First-principles data

Mn2BiSrO6 (space group I4mm) was studied in r²SCAN+rVV10, for the best-conducting or the mean polarisation (remark: above a zero of ε1 at 1.28 eV that is too damped to count), where its energy ħω_pl of the lowest plasma resonance (highest-conductivity or mean polarisation) equals 10.74 eV.
Within r²SCAN, Ra3Co2H12 (space group P-3m1) is found to have an avg. Bader vol. (Ra) of 30.7 Å³, an avg. Bader vol. (Co) of 11.4 Å³ and an avg. Bader vol. (H) of 9.6 Å³.
RhCaAs (space group P2_13) was studied in r²SCAN, where its reflectance dip wavelength equals 490 nm and its reflectance at the dip equals 43 %.
Within HSE, Ga2BeP2Se (space group Pmn2_1) is found to have a theoretical minimum direct band gap of 2.38 eV and a density of 4.14 g/cm^3.
Ir-193 Moessbauer spectrometry of Ga2IrSr (space group R-3m) was studied in r²SCAN, where its isomeric shift of iridium referred to Ir metal equals 0.30 mm/s.
Within r²SCAN, GdCrO3 (space group Pnma) (remark: not the ground state) is found to have a heat of formation of -3.14 eV per atom.
Within r²SCAN+U+rVV10, GaCuCl4 (space group P-42c) (temperature: 300) is found to have a largest eigenvalue of κ_lat (r2SCAN+U, phonon BTE, T = 300 K) of 0.95 W m-1 K-1, an average lattice thermal conductivity of the isotopically pure crystal at 300 K (BTE, r2SCAN+U) of 0.76 W m-1 K-1, a 4-phonon to total scattering rate ratio τ_4ph⁻¹/τ_tot⁻¹ for heat-carrying modes (phonon BTE, r2SCAN+U, 300 K) of 23.8 %, a r2SCAN+U BTE phonon MFP at 50% thermal conductivity accumulation at 300 K of 14.0 nm, a lattice thermal conductivity along the a axis at 300 K from the Boltzmann transport equation with r2SCAN+U of 0.66 W m-1 K-1 and a b-axis κ_L at 300 K from the phonon BTE with r2SCAN+U of 0.66 W m-1 K-1.
NaSrMnH6 (space group F-43m) was studied in r²SCAN, where its electric field gradient V_zz at H equals 0.75 ×10²¹ V/m², its η_Q(H) equals 0.39, its magnitude of the H quadrupole coupling constant equals 0.052 MHz and its highest nuclear quadrupole resonance frequency of hydrogen equals 0.044 MHz.